First-principles data

| crystal | space group | theory | formation energy from the elements [eV per atom] |
|---|---|---|---|
| GdAg6Ge2 | I4/mmm | r2SCAN | -0.19 |
| CaCu2Si2 | I4/mmm, tetragonal | r2SCAN+rVV10 | -0.44 |
| RhAgCu2 | P4/mmm, tetragonal | PBEsol | 0.12 |
| Ca2GaAlSi2 | P-6m2, hexagonal | r2SCAN+rVV10 | -0.50 |